| compound | space group | theory | result |
|---|---|---|---|
| Ga₅As₂PS₃ | Pmm2, No. 25 | r2SCAN | electron Fröhlich coupling constant 0.336; polaronic binding energy of a conduction electron 11 meV; electron polaron mass 0.19 m_0; effective LO phonon energy ħω_LO 34 meV |
| CuAsP | P2₁/c, No. 14 | r2SCAN | electron Fröhlich coupling constant 0.023; polaronic binding energy of a conduction electron 0.47 meV; electron polaron mass 0.33 m_0; effective LO phonon energy ħω_LO 20 meV |
| Ho2HgO4 | C2/m | r2SCAN | electron Fröhlich coupling constant 2.62; polaronic binding energy of a conduction electron 157 meV; electron polaron mass 2.1 m_0; effective LO phonon energy ħω_LO 57 meV |
| ScCuS₂ | P2/m, No. 10 | r2SCAN | electron Fröhlich coupling constant 0.700; polaronic binding energy of a conduction electron 28 meV; electron polaron mass 0.56 m_0; Fröhlich coupling constant α for holes 0.736; hole-polaron binding energy E_b 29 meV; polaronic hole mass 0.61 m_0 |
| Mg₃TeSe₂ | Cc, No. 9 | r2SCAN+rVV10 and r2SCAN | electron Fröhlich coupling constant 0.635; polaronic binding energy of a conduction electron 26 meV; electron polaron mass 0.23 m_0; effective LO phonon energy ħω_LO 40 meV |
| CuLa₃SiSe₇ | P6₃, No. 173 | r2SCAN+rVV10 and r2SCAN | electron Fröhlich coupling constant 1.37; polaronic binding energy of a conduction electron 32 meV; electron polaron mass 0.94 m_0; Fröhlich coupling constant α for holes 1.70; hole-polaron binding energy E_b 40 meV; polaronic hole mass 1.4 m_0 |
| Hg₄OF₆ | P6₃mc, No. 186 | r2SCAN | electron Fröhlich coupling constant 1.65; polaronic binding energy of a conduction electron 57 meV; electron polaron mass 0.31 m_0; Fröhlich coupling constant α for holes 5.87; effective LO phonon energy ħω_LO 34 meV |
| RuSeS | P2₁3, No. 198 | r2SCAN | electron Fröhlich coupling constant 0.139; polaronic binding energy of a conduction electron 5.7 meV; electron polaron mass 0.36 m_0; Fröhlich coupling constant α for holes 0.299; hole-polaron binding energy E_b 12 meV; polaronic hole mass 1.6 m_0 |
| TiGaLaO₅ | C2/c, No. 15 | r2SCAN | electron Fröhlich coupling constant 3.48; polaronic binding energy of a conduction electron 249 meV; Fröhlich coupling constant α for holes 4.55; hole-polaron binding energy E_b 331 meV; effective LO phonon energy ħω_LO 68 meV |
| OsPS | P2₁/c, No. 14 | r2SCAN | electron Fröhlich coupling constant 0.334; polaronic binding energy of a conduction electron 16 meV; electron polaron mass 1.1 m_0; effective LO phonon energy ħω_LO 48 meV |
| PdCs₂As₂ | Cmcm, No. 63 | r2SCAN+rVV10 and r2SCAN | electron Fröhlich coupling constant 1.72; polaronic binding energy of a conduction electron 20 meV; electron polaron mass 1.0 m_0; Fröhlich coupling constant α for holes 2.82; hole-polaron binding energy E_b 33 meV; polaronic hole mass 2.7 m_0 |
| ε-Bi2O3 | Pccn | r2SCAN | electron Fröhlich coupling constant 2.40; polaronic binding energy of a conduction electron 99 meV; electron polaron mass 0.97 m_0; Fröhlich coupling constant α for holes 3.29; hole-polaron binding energy E_b 138 meV; polaronic hole mass 2.7 m_0 |
| Ca₂SrBaS₄ | Imma, No. 74 | r2SCAN+rVV10 and r2SCAN | electron Fröhlich coupling constant 1.68; polaronic binding energy of a conduction electron 65 meV; electron polaron mass 0.60 m_0; Fröhlich coupling constant α for holes 2.25; hole-polaron binding energy E_b 87 meV; polaronic hole mass 1.2 m_0 |
| RuBa₂H₆ | Fm3̄m, No. 225 | r2SCAN | electron Fröhlich coupling constant 3.80; polaronic binding energy of a conduction electron 137 meV; Fröhlich coupling constant α for holes 7.33; effective LO phonon energy ħω_LO 34 meV |
| ZrAg₂CaF₈ | I4̄, No. 82 | r2SCAN | electron Fröhlich coupling constant 5.56; effective LO phonon energy ħω_LO 32 meV |
| alpha-potassium bifluoride | - | r2SCAN | electron Fröhlich coupling constant 4.43; polaronic binding energy of a conduction electron 319 meV; electron polaron mass 1.7 m_0; Fröhlich coupling constant α for holes 15.0; effective LO phonon energy ħω_LO 67 meV |
| MgAs₂Se₄ | R3̄m, No. 166 | r2SCAN+rVV10 and r2SCAN | electron Fröhlich coupling constant 0.617; polaronic binding energy of a conduction electron 14 meV; electron polaron mass 0.19 m_0; Fröhlich coupling constant α for holes 1.64; hole-polaron binding energy E_b 40 meV; polaronic hole mass 1.8 m_0 |
| InGeSe | R3̄m, No. 166 | r2SCAN+rVV10 and r2SCAN | electron Fröhlich coupling constant 0.102; polaronic binding energy of a conduction electron 2.5 meV; electron polaron mass 0.059 m_0; Fröhlich coupling constant α for holes 0.238; hole-polaron binding energy E_b 5.7 meV; effective LO phonon energy ħω_LO 24 meV |
| Mg₂ScO₅B | Pbam, No. 55 | r2SCAN | electron Fröhlich coupling constant 4.28; polaronic binding energy of a conduction electron 388 meV; Fröhlich coupling constant α for holes 5.50; effective LO phonon energy ħω_LO 84 meV |
| BaSrAuP | F-43m | r2SCAN+rVV10 and r2SCAN | electron Fröhlich coupling constant 0.354; polaronic binding energy of a conduction electron 9.6 meV; electron polaron mass 0.18 m_0; effective LO phonon energy ħω_LO 27 meV |
| Ba(ClO₃)₂ (barium chlorate) | Fdd2, No. 43 | r2SCAN | electron Fröhlich coupling constant 9.34; Fröhlich coupling constant α for holes 16.2; effective LO phonon energy ħω_LO 31 meV |
| Cd₃MgTe₄ | Amm2, No. 38 | r2SCAN+rVV10 and r2SCAN | electron Fröhlich coupling constant 0.375; polaronic binding energy of a conduction electron 8.4 meV; electron polaron mass 0.13 m_0; Fröhlich coupling constant α for holes 0.829; hole-polaron binding energy E_b 19 meV; effective LO phonon energy ħω_LO 22 meV |
| SnBiAgS₄ | Imma, No. 74 | r2SCAN+rVV10 and r2SCAN | electron Fröhlich coupling constant 0.798; polaronic binding energy of a conduction electron 24 meV; electron polaron mass 0.35 m_0; Fröhlich coupling constant α for holes 2.00; hole-polaron binding energy E_b 60 meV; polaronic hole mass 2.0 m_0 |
| GaBF₄ | Pnma, No. 62 | r2SCAN | electron Fröhlich coupling constant 8.22; Fröhlich coupling constant α for holes 22.8; effective LO phonon energy ħω_LO 28 meV |
| TbBi2O4Br | P4/mmm | r2SCAN | electron Fröhlich coupling constant 1.41; polaronic binding energy of a conduction electron 62 meV; electron polaron mass 0.35 m_0; Fröhlich coupling constant α for holes 2.82; hole-polaron binding energy E_b 129 meV; effective LO phonon energy ħω_LO 44 meV |
| BaPdS2 | Cmcm | r2SCAN+rVV10 and r2SCAN | electron Fröhlich coupling constant 2.02; polaronic binding energy of a conduction electron 36 meV; electron polaron mass 0.80 m_0; Fröhlich coupling constant α for holes 3.82; hole-polaron binding energy E_b 71 meV; effective LO phonon energy ħω_LO 17 meV |
| LiSmO2 | P21/c | r2SCAN | electron Fröhlich coupling constant 3.62; polaronic binding energy of a conduction electron 263 meV; Fröhlich coupling constant α for holes 3.63; hole-polaron binding energy E_b 264 meV; effective LO phonon energy ħω_LO 69 meV |
| PbZrO3 | Pbam | r2SCAN | electron Fröhlich coupling constant 1.67; polaronic binding energy of a conduction electron 100 meV; electron polaron mass 0.54 m_0; effective LO phonon energy ħω_LO 58 meV |
| ZnSc2S4 | Fd-3m | r2SCAN | electron Fröhlich coupling constant 0.808; polaronic binding energy of a conduction electron 36 meV; electron polaron mass 0.36 m_0; Fröhlich coupling constant α for holes 1.23; hole-polaron binding energy E_b 55 meV; polaronic hole mass 1.0 m_0 |
| Ba₂BO₃Br | P3̄m1, No. 164 | r2SCAN | electron Fröhlich coupling constant 3.01; polaronic binding energy of a conduction electron 120 meV; electron polaron mass 0.98 m_0; Fröhlich coupling constant α for holes 6.68; effective LO phonon energy ħω_LO 39 meV |
| Nd₂O₄ | C2/m, No. 12 | r2SCAN | electron Fröhlich coupling constant 2.49; polaronic binding energy of a conduction electron 156 meV; electron polaron mass 1.5 m_0; Fröhlich coupling constant α for holes 3.43; hole-polaron binding energy E_b 217 meV; polaronic hole mass 4.4 m_0 |
| TaSr₃NaO₆ | R3̄c, No. 167 | r2SCAN | electron Fröhlich coupling constant 3.39; polaronic binding energy of a conduction electron 232 meV; electron polaron mass 2.5 m_0; effective LO phonon energy ħω_LO 65 meV |